Computed values

- Sc2CoCuSn2 [P3m1]: DFT (r2SCAN) density of electronic states at εF 0.46 per eV per atom
- Sc8NiAu2 [C2/m]: DFT (r2SCAN) density of electronic states at εF 0.46 per eV per atom
- Y2Pt5Zn5 [Pmmm]: DFT (r2SCAN) density of electronic states at εF 0.40 per eV per atom
- Pd2TiSb [P4/mmm]: DFT (r2SCAN) density of electronic states at εF 0.51 per eV per atom
- Pa9O2N14 [P-3]: DFT (r2SCAN) density of electronic states at εF 0.46 per eV per atom
- Na4Sc3US8 [R-3m]: DFT (r2SCAN) density of electronic states at εF 0.088 per eV per atom
- Zr3TaSe8 [R-3m]: r2SCAN+rVV10 density of electronic states at εF 0.34 per eV per atom
- PdV4S8 [P63/mmc]: DFT (r2SCAN) density of electronic states at εF 0.47 per eV per atom
- Ba2SnTe5 [Pnma]: r2SCAN+rVV10 density of electronic states at εF 0.063 per eV per atom
- MnVS4 [C2/m]: r2SCAN+rVV10 density of electronic states at εF 0.24 per eV per atom
- L10 CrPt: DFT (r2SCAN) density of electronic states at εF 0.55 per eV per atom
- TiRh [Cmmm]: DFT (r2SCAN) density of electronic states at εF 0.96 per eV per atom
- ScCu5Au6 [Cmmm]: DFT (r2SCAN) density of electronic states at εF 0.38 per eV per atom
- Zn [P6_3/mmc]: DFT (r2SCAN) density of electronic states at εF 0.19 per eV per atom
- TiAgZn6 [Amm2]: DFT (r2SCAN) density of electronic states at εF 0.36 per eV per atom
- CaY2S3 [P-3m1]: DFT (r2SCAN) density of electronic states at εF 0.30 per eV per atom